Calculated properties

CePuCl<sub>5</sub> in P2<sub>1</sub>/m / HSE06 hybrid DFT / computed least direct gap 0.81 eV
La2Ni4PtSb3 in P-4m2 / r2SCAN meta-GGA / resistivity times mean free path along worst axis 26.6 ×10⁻¹⁶ Ω m²
Sc2O2S in P63/mmc, Cl on O's site, in the growth that favours it most / r2SCAN with HSE06 band edges (remark: further charges may be stable) / formation energy with Fermi level at valence band top (charge +1) 0.43 eV
Sc<sub>2</sub>AgSn in P4/mmm / r2SCAN meta-GGA / formation energy -0.49 eV/atom
CsBCl4 in P42/nmc / r2SCAN+rVV10 / hole mass (in the ab plane) 2.2 m_e / hole mass (along c) 3.6 m_e
Cr<sub>2</sub>NiZn in P4/mmm / DFT (PBEsol) / volume 11.7 Å³/atom
Sr<sub>3</sub>V<sub>2</sub>O<sub>8</sub>(0001) on PbTe(111) / r2SCAN+rVV10 / work of separation 0.55 J/m² / shortest distance across 2.40 Å / interface dipole -2.21 eV
Sn3GeO8 in P-4m2, at 2.5 GPa / HSE12s / volume 12.3 Å³/atom
Ra<sub>3</sub>Sr<sub>2</sub>CaSe<sub>3</sub>Te<sub>3</sub> in Cm / r2SCAN+D3(BJ)-ATM (remark: doubtful: it includes the strain energy of another functional's geometry) / formation energy -2.12 eV/atom
CaZn<sub>7</sub>O<sub>8</sub> in P3m1, (10-10) face, outermost layer Zn<sub>2</sub>O, subsurface O, from the bulk band edges / r2SCAN meta-GGA / surface ionization energy 6.54 eV
Ta<sub>2</sub>OsB<sub>2</sub> in P4/mnc / r2SCAN meta-GGA / field gradient Vzz (Ta) -10.9 ×10²¹ V/m² / quadrupole coupling size (Ta) 832 MHz / highest NQR line (Ta) 171 MHz / field gradient Vzz (B) -0.35 ×10²¹ V/m²
VSbO<sub>5</sub> in C2/c, hole carriers / r2SCAN with spin–orbit coupling / Seebeck coefficient at 300 K (doping 1e+18 per cm³) 711 μV/K / Seebeck coefficient at 300 K (doping 1e+19 per cm³) 513 μV/K / Seebeck coefficient at 300 K (doping 1e+20 per cm³) 319 μV/K / Seebeck coefficient at 300 K (doping 1e+21 per cm³) 148 μV/K
BaSnSi3O9 in P-6c2, F on O's site, site 12l at 0.09 0.41 0.11 / r2SCAN with HSE06 band edges / zero phonon line (hole capture at charge -1) 4.30 eV / relaxation energy (hole capture at charge -1) 2.71 eV / mean phonon energy (hole capture at charge -1) 45 meV / classical barrier to nonradiative capture (hole capture at charge -1) 0.24 eV / emission peak if radiative (hole capture at charge -1) 1.60 eV / emission width at 300 K (hole capture at charge -1) 0.98 eV
In<sub>3</sub>(PO<sub>4</sub>)<sub>2</sub> in I-43d / r2SCAN meta-GGA / mean Bader basin volume (In) 16.3 Å³ / mean Bader basin volume (P) 2.8 Å³ / mean Bader basin volume (O) 15.0 Å³
HfRh2Cu in P4/mmm / HSE06 hybrid DFT / elastic constant C13 167.4 GPa / elastic constant C33 294.4 GPa / elastic constant C44 111.2 GPa / Poisson's ratio (Hill average) 0.303 / longitudinal speed of sound in a polycrystal 5.062 km/s / transverse speed of sound in a polycrystal 2.692 km/s
MgCd<sub>5</sub>SeTe<sub>5</sub> in Pm, As<sub>Te</sub> (site 1 of 5), 1 in 10 / r2SCAN meta-GGA / lattice constant a 7.822 Å / lattice constant b 4.541 Å / lattice constant c 11.20 Å / mean distance from the doped site to its 4 nearest neighbours 2.606 Å / change in volume per atom -1.980 %